When Mn1 O8 Zn6 (Fm-3m) is calculated with PBE, the cell volume (Z = 4) is 639.6 Å³.